DFT results

Crystal & Space group & Case & Theory & Computed lowest direct bandgap [eV] \\
\hline
orthorhombic Ba$_{3}$N$_{3}$Y & Pnma & - & r2SCAN meta-GGA & 1.45 \\
Sr-åkermanite (strontium magnesium disilicate) & - & with r2SCAN cell and atomic positions & DD-r2SCANH with spin-orbit coupling & 8.76 \\